Computed values

| compound | symmetry | case | method | remark | result |
|---|---|---|---|---|---|
| (100) VMo₅ surface | Cmmm | slab thickness = 4.4 Å | DFT-r2SCAN | doubtful | DOS near EF (about ±0.2 eV) 1.117 states/eV per atom |
| BaAuSn | P6₃/mmc | (11-20) biaxial strain, ε = -0.75% | DFT-r2SCAN | - | DOS near EF (about ±0.2 eV) 1.005 states/eV per atom; strain energy per atom 0.638 meV per atom; average in-plane normal stress (+ tensile, − compressive) -0.426 GPa |
| ScPdSi | - | (11-20) film, about 11 Å thick (on the ordered crystal's own axes) | HSEsol | - | DOS near EF (about ±0.2 eV) 0.320 states/eV per atom |
| ordered Mg₀.₂₅Cd₀.₇₅ | Pm-3m | - | SCAN | - | DOS near EF (about ±0.2 eV) 0.343 states/eV per atom; Fermi velocity averaged over the Fermi surface 12.80 10⁵ m/s |
| MgSc3O | Pm-3m | - | DFT-r2SCAN | - | DOS near EF (about ±0.2 eV) 0.523 states/eV per atom |
| Sc4RhIn | P4/mmm | - | r²SCAN+SOC | doubtful | DOS near EF (about ±0.2 eV) 1.502 states/eV per atom; maximum atom-resolved spin moment 0.006 μB |
| HfTa2Te6 | C2/m | at 3 GPa | vdW-DF2 | - | DOS near EF (about ±0.2 eV) 0.551 states/eV per atom |
| Rh₅Ni₃ | I-4m2 | using the Co₅Ni₃ cell parameters | DFT-r2SCAN | - | DOS near EF (about ±0.2 eV) 1.575 states/eV per atom |
| Au7Rh | Fm-3m | - | WC | - | DOS near EF (about ±0.2 eV) 0.560 states/eV per atom |
| HfZrCoNi | Amm2 | (110) surface, 3.8 Å film | DFT-PBEsol | - | DOS near EF (about ±0.2 eV) 1.095 states/eV per atom |
| HfMo3C2N2 | P-3m1 | - | DFT (LDA) | - | DOS near EF (about ±0.2 eV) 0.250 states/eV per atom |
| MgGa₃ | Pm-3m | - | DFT-r2SCAN | - | DOS near EF (about ±0.2 eV) 0.327 states/eV per atom |
| Ti₄Ta₄CrMo | P-1 | (001) biaxial strain, ε = -3.6% | DFT-HSE06 | - | DOS near EF (about ±0.2 eV) 0.854 states/eV per atom; strain energy per atom 40.34 meV per atom; average in-plane normal stress (+ tensile, − compressive) -10.96 GPa |
| TiRuSi₂ | Pmn2₁ | - | rSCAN | - | DOS near EF (about ±0.2 eV) 0.568 states/eV per atom |
| Fe₂Sb₃ | R-3c | - | DFT-PBEsol | - | DOS near EF (about ±0.2 eV) 0.743 states/eV per atom; degree of spin polarisation around EF -25.08 %; maximum atom-resolved spin moment 0.527 μB |
| Y2Au3Si | R-3m | - | DFT-PBEsol | - | DOS near EF (about ±0.2 eV) 0.629 states/eV per atom; isotropic shear modulus μ (Hill approximation) 43.82 GPa; E_VRH 117.2 GPa; elastic constant C11 184.2 GPa; elastic constant C12 98.00 GPa; elastic constant C13 84.45 GPa |